Calculated properties

With r2SCAN+rVV10, we obtain for orthorhombic Ba2SrPbTe4 (Pmma) a volume of the conventional unit cell (Z = 2) of 630.1 Å³.